DFT results

| formula | space group | method | result |
|---|---|---|---|
| K6O(SO4)2 | Fm-3m, #225 | r²SCAN + SOC | valence-band spin splitting 0.00 meV; coefficient α of the SOC-induced valence-band spin splitting 0.00 eV Å; conduction-band spin splitting 0.00 meV; coefficient α of the linear-in-k spin splitting in the conduction band 0.00 eV Å |
| C10H12IN5O3 | P21 | r²SCAN + SOC | valence-band spin splitting 4 meV; conduction-band spin splitting 1 meV |